First-principles data

iron(III) tantalate in C2/m, No. 12
functional: r²SCAN+U+rVV10
cell volume V: 305.0 Å³
number of formula units Z: 4

NbTaS in P4mm, No. 99
functional: vdW-DF-cx
volume of the unit cell: 100.1 Å³
number of formula units Z: 2

Al2Co3W in P4/mmm, No. 123
functional: MS-PBEl
unit cell volume: 70.60 Å³
number of atoms in the cell: 6

trigonal magnesium bismuthide
functional: GGA-PBEsol
unit cell volume (5 atoms): 137.7 Å³

ZnCaSr4 in P4/mmm, No. 123
functional: rev-vdW-DF2
cell volume V: 252.8 Å³
number of formula units Z: 1

GaHg2CuO4 in P2/m, No. 10
functional: r2SCAN meta-GGA
volume of the unit cell: 118.8 Å³
number of atoms in the cell: 8

LiBC7 in Pnma, No. 62
functional: r2SCAN meta-GGA
unit cell volume (36 atoms): 328.7 Å³

In4AlAs2NSb2 in Cm
functional: r2SCAN meta-GGA
volume of the unit cell: 520.1 Å³
number of formula units Z: 2

Mg2Eu in P6/mmm, No. 191
functional: GGA-PBE
unit cell volume (Z = 1): 86.64 Å³

Si2SnGe in Fmm2, No. 42
functional: GGA-PBEsol
volume of the unit cell: 404.3 Å³
number of formula units Z: 4
volume per atom: 25.27 Å³

AlCoRuZr in F-43m, No. 216
functional: GGA-PBEsol
unit cell volume: 228.7 Å³
number of atoms in the cell: 16

Al18Co8FeMn9 in C2/m, No. 12
functional: GGA-PBEsol
volume of the unit cell (Z = 2): 854.6 Å³

LiAgWO4 in I-4
functional: GGA-PBEsol
cell volume: 217.9 Å³
number of atoms in the cell: 14

Sc6InN7 in R-3
functional: GGA-PBEsol
cell volume V (hexagonal axes): 476.4 Å³
number of formula units Z: 3

CsCl-type PdLu
functional: PBE0
unit cell volume (Z = 1): 40.76 Å³

Ga3PAs2 in Imm2
functional: PET-MAD-S 1.6 (machine-learned potential)
unit cell volume (12 atoms): 263.1 Å³

VW2NbC4 in Cmm2, No. 35
functional: r2SCAN meta-GGA
unit cell volume: 167.0 Å³
number of atoms in the cell: 16
volume per atom: 10.44 Å³

sodium trithiocarbonate in C2/c, No. 15
functional: r2SCAN meta-GGA
volume of the conventional unit cell (Z = 4): 515.0 Å³

InCu2Y2 in P4/mbm, No. 127
functional: r2SCAN meta-GGA
unit cell volume: 210.8 Å³
number of formula units Z: 2

GaB2NSb2 in P3m1, No. 156
functional: HISS
unit cell volume: 94.42 Å³
number of atoms in the cell: 6

ferroelectric orthorhombic zirconia
functional: MACE-MPA-0 (machine-learned potential)
unit cell volume: 141.8 Å³
number of atoms in the cell: 12

CrLaC2 in Cc, No. 9
functional: r2SCAN meta-GGA
volume of the unit cell (16 atoms): 237.4 Å³

Ag2CuO in C2/m, No. 12
functional: r2SCAN meta-GGA
volume of the conventional unit cell (16 atoms): 219.5 Å³
volume per atom: 13.72 Å³

MgPb2Sn2Te5 in Cm
functional: PET-OMAD-S (machine-learned potential)
unit cell volume (20 atoms): 618.8 Å³

natisite-type lithium titanium silicate
functional: r²SCAN+U
unit-cell volume: 181.8 Å³
number of formula units Z: 2

AlGa2In3As6 in P3m1, No. 156
functional: GGA-PBEsol
volume of the unit cell (Z = 1): 305.7 Å³

Pb3NP in Pm-3m, No. 221
functional: GGA-PBE
unit-cell volume (Z = 1): 125.4 Å³

WC-type ruthenium monoboride
functional: PET-OMat-S (machine-learned potential)
unit cell volume: 20.29 Å³
number of formula units Z: 1

W4TaC5 in Amm2, No. 38
functional: r2SCAN meta-GGA
cell volume (20 atoms): 212.2 Å³

NiPdGe2 in P21/m, No. 11
functional: r2SCAN meta-GGA
volume of the unit cell: 118.0 Å³
number of formula units Z: 2

ZrGa8 in I4/mmm
functional: DFT-LDA
volume of the unit cell (18 atoms): 304.5 Å³
volume per atom: 16.91 Å³

ZnCoSi in P21/m, No. 11
functional: AM05
volume of the conventional unit cell (6 atoms): 79.56 Å³